First-principles data

Q: What does PBE give for ordered Sc0.5Ga0.5N (space group R-3m, no. 166)?
A: The cell volume (hexagonal axes) is 128.0 Å³ and the number of atoms in the cell is 12.

Task: estimate the LDA result for CeO2 (space group I41/amd, no. 141).
Answer: volume of the unit cell 208.2 Å³ and number of formula units Z 4

Q: What does r2SCAN give for ZrTaCo (space group Fmmm, no. 69)?
A: The unit cell volume (Z = 8) is 397.1 Å³ and the volume per atom is 16.55 Å³.

Q: What does HSE06+D3 give for SnAs4S7 (space group P-3m1, no. 164)?
A: The cell volume V is 237.8 Å³, the number of atoms in the cell is 12 and the volume per atom is 19.82 Å³.

Task: estimate the r2SCAN result for ordered Ge0.2Si0.8C (space group P3m1, no. 156).
Answer: conventional cell volume 106.4 Å³ and number of atoms in the cell 10

Task: estimate the PET-MAD-S 1.6 (machine-learned potential) result for SnGe (space group Imm2, no. 44).
Answer: volume of the unit cell 581.6 Å³, number of formula units Z 10 and volume per atom 29.08 Å³

Q: What does r2SCAN give for Ru5Ir2Ni (space group R-3m, no. 166)?
A: The unit cell volume (hexagonal axes, 24 atoms) is 332.1 Å³.

Task: estimate the PBE+D3(BJ) result for AlB3N4 (space group Imm2, no. 44).
Answer: unit cell volume 156.4 Å³, number of formula units Z 2 and volume per atom 9.772 Å³

Task: estimate the r2SCAN result for Hf2Ti3TaN6 (space group C2/m, no. 12).
Answer: unit cell volume 250.1 Å³ and number of formula units Z 2

Task: estimate the PET-OMat-S (machine-learned potential) result for cubic double perovskite Sr2AlNbO6.
Answer: volume of the conventional unit cell (Z = 4) 489.6 Å³

Task: estimate the MS-PBEl result for Rb2AsOF5 (space group I4mm, no. 107).
Answer: cell volume V (18 atoms) 350.8 Å³

Q: What does r2SCAN give for La4CoSn (space group C2/m, no. 12)?
A: The volume of the unit cell is 720.0 Å³ and the number of formula units Z is 4.

Task: estimate the r2SCAN+rVV10 result for OsPtSb6 (space group C2/m).
Answer: cell volume V (Z = 4) 815.0 Å³ and volume per atom 25.47 Å³

Task: estimate the r2SCAN result for Sr3As4 (space group Fdd2, no. 43).
Answer: cell volume V (Z = 8) 1614 Å³

Q: What does mBEEF give for ordered Zr0.8Ti0.2S (space group C2/m, no. 12)?
A: The cell volume V is 381.1 Å³, the number of atoms in the cell is 20 and the volume per atom is 19.05 Å³.

Task: estimate the MACE-MPA-0 (machine-learned potential) result for Sr3Lu4O9 (space group R3).
Answer: unit cell volume (hexagonal axes, 48 atoms) 743.2 Å³ and volume per atom 15.48 Å³

Task: estimate the BEEF-vdW result for SnPbMg2SeTe3 (space group Pm, no. 6).
Answer: volume of the conventional unit cell 279.6 Å³, number of formula units Z 1 and volume per atom 34.95 Å³

Task: estimate the PET-OMat-S (machine-learned potential) result for WCoNi2 (space group I4/mmm).
Answer: unit-cell volume (Z = 2) 94.30 Å³ and volume per atom 11.79 Å³

Task: estimate the r2SCAN+D4 result for NbSeCl3 (space group P2/c, no. 13).
Answer: unit cell volume (Z = 4) 508.6 Å³

Q: What does r2SCAN+rVV10 give for BaTeI (space group Immm)?
A: The conventional cell volume is 519.5 Å³, the number of atoms in the cell is 12 and the volume per atom is 43.29 Å³.

Q: What does PET-OMat-S (machine-learned potential) give for CuAl2AsSe2 (space group I-4m2)?
A: The unit-cell volume is 271.4 Å³ and the number of atoms in the cell is 12.

Q: What does SevenNet-l3i5 (machine-learned potential) give for ordered Fe2Sb0.5As0.5 (space group Imma, no. 74) (remark: doubtful: it relaxed to a cell whose proportions differ from the given one's by over 8%)?
A: The unit cell volume (24 atoms) is 350.1 Å³.

Q: What does HISS give for Ta2PtGa3 (space group R-3m, no. 166)?
A: The volume of the unit cell (hexagonal axes, 18 atoms) is 274.8 Å³.

Q: What does PET-OMAD-S (machine-learned potential) give for SrCu4Sb4 (space group I4/m, no. 87)?
A: The cell volume V is 386.3 Å³ and the number of atoms in the cell is 18.

Task: estimate the r2SCAN+SOC result for Cd4ZnSTe4 (space group R3m, no. 160).
Answer: conventional cell volume (hexagonal axes, 30 atoms) 954.1 Å³

Task: estimate the PBEsol result for LaBiIn2O6 (space group P-6m2, no. 187).
Answer: cell volume (20 atoms) 306.6 Å³ and volume per atom 15.33 Å³

Q: What does HSE06 give for K2Mg(CO3)2 (space group R-3m)?
A: The cell volume V (hexagonal axes) is 404.9 Å³ and the number of formula units Z is 3.

Q: What does HSE06 give for ScGeTaO6 (space group P42nm, no. 102)?
A: The conventional cell volume is 196.7 Å³ and the number of atoms in the cell is 18.

Q: What does r2SCAN+rVV10 give for CsCl-type LaAg (space group Pm-3m, no. 221)?
A: The conventional cell volume is 54.45 Å³, the number of formula units Z is 1 and the volume per atom is 27.23 Å³.

Q: What does PET-MAD-S 1.6 (machine-learned potential) give for YTi2N3 (space group I4/mmm, no. 139)?
A: The volume of the conventional unit cell is 135.7 Å³ and the number of formula units Z is 2.

Q: What does PET-OMAD-S (machine-learned potential) give for alpha-B (space group R-3m, no. 166)?
A: The conventional cell volume (hexagonal axes, 36 atoms) is 257.9 Å³ and the volume per atom is 7.165 Å³.

Q: What does r2SCAN+rVV10 give for SnGeF4 (space group C2221)?
A: The volume of the conventional unit cell is 394.3 Å³ and the number of atoms in the cell is 24.